DFT results

According to G0W0 with spin-orbit coupling, rutile SnO2 (space group P42/mnm) has a calculated E$_{gap}$ of 3.41 eV. Measurements on SnO2 (P42/mnm) find a band gap of 3.5 eV (n-type electrode).

According to optPBE-vdW, rhombohedral Au$_{8}$In$_{3}$Sn (space group R3m) has an average volume per atom of 21.6 Å³ per atom.

According to r2SCAN's bands fitted to HSE06's (with spin-orbit coupling), orthorhombic CdZnAsP (space group P2$_{1}$2$_{1}$2$_{1}$) (temperature: 600, bands: hse06, carriers: holes, doping: 19) has an input bandgap (HSE06+SOC) of 0.90 eV.

At the r2SCAN level, La3MnInS7 (space group P63) shows a VB1–VB2 splitting in the spin channel of the VBM of 0.00 eV.